Computed values

the nickel vanadium oxide NiV2O6 (space group C2/c) was studied in the filling of voids (a learned potential's choice of filling), where its inserted Li per f.u. equals 1.